First-principles data

crystal & space group & lab value & theory & result \\
\hline
rhombohedral MgB & R-3m & - & PBEsol & standard entropy at 298.15 K 30.06 J/(mol K) \\
alpha-quartz silica (SiO2) & - & standard entropy 42.09 J/(mol K) (α-quartz, 298 K) & PET-OMAD-S (machine-learned potential) & standard entropy at 298.15 K 44.46 J/(mol K) \\
Ga4PAs2Sb & R3m & - & PBEsol & standard entropy at 298.15 K 262.32 J/(mol K) \\
tetragonal PtAl₄ & I4/mmm & - & PET-OMAD-S (machine-learned potential) & standard entropy at 298.15 K 148.40 J/(mol K) \\
trigonal CaAg₂Se₂ & P-3m1 & - & r2SCAN & standard entropy at 298.15 K 219.55 J/(mol K) \\
rhombohedral iridium (Ir) & R-3m & Ir (Fm-3m): standard entropy 8.5 cal/(mol K) (298 K) & PBEsol & standard entropy at 298.15 K 36.03 J/(mol K) \\
TiSe & P-6m2 & - & PBEsol & standard entropy at 298.15 K 52.10 J/(mol K) \\
AlB & R-3m & - & PET-OMAD-S (machine-learned potential) & standard entropy at 298.15 K 35.06 J/(mol K) \\
rhombohedral CaIn₂P₂ & R-3m & - & PBEsol & standard entropy at 298.15 K 165.75 J/(mol K) \\
NaNbO2 & P63/mmc & - & PBEsol & standard entropy at 298.15 K 67.84 J/(mol K) \\
hexagonal BaAgSb & P-6m2 & - & PET-OMAD-S (machine-learned potential) & standard entropy at 298.15 K 145.65 J/(mol K) \\
trigonal In₃PAsSb & P3m1 & - & PET-OMAD-S (machine-learned potential) & standard entropy at 298.15 K 235.68 J/(mol K) \\
trigonal CaBe₂As₂ & P-3m1 & - & PBEsol & standard entropy at 298.15 K 121.05 J/(mol K) \\
IrPd & P-6m2 & - & PBEsol & standard entropy at 298.15 K 75.44 J/(mol K) \\
MgLaCuP2 & P3m1 & - & r2SCAN & standard entropy at 298.15 K 153.95 J/(mol K) \\
rhombohedral barium titanate (BaTiO3) & - & BaTiO3 (P4mm): standard entropy 107.9 J/(mol K) (298 K) & PET-OMAD-S (machine-learned potential) & standard entropy at 298.15 K 108.25 J/(mol K) \\
PbFCl-type LaSeF & P4/nmm & - & PBEsol & standard entropy at 298.15 K 101.34 J/(mol K) \\
trigonal BaSr₂Te₃ & P-3m1 & - & r2SCAN & standard entropy at 298.15 K 284.22 J/(mol K) \\
tetragonal BTaO₄ & I4₁/amd & - & r2SCAN & standard entropy at 298.15 K 68.88 J/(mol K) \\
Ba2SrS3 & P-3m1 & - & PBEsol & standard entropy at 298.15 K 226.56 J/(mol K); ⟨ε∞⟩ 4.987; long-wavelength refractive index n∞ averaged over polarisation directions 2.233; optical anisotropy Δn (ne − no) 0.004 \\
MgSO4 & I41/amd & MgSO4 (orthorhombic): standard entropy 91.6 J/(mol K) (298 K) & PBEsol & standard entropy at 298.15 K 94.86 J/(mol K) \\
CuPt-ordered In₂AsSb & - & - & PET-OMAD-S (machine-learned potential) & standard entropy at 298.15 K 166.76 J/(mol K) \\
tetragonal NbVMo₂ & P4/mmm & - & r2SCAN & standard entropy at 298.15 K 113.24 J/(mol K) \\
Sc4AlN5 & I4/m & - & PBEsol & standard entropy at 298.15 K 152.5 J/(mol K) \\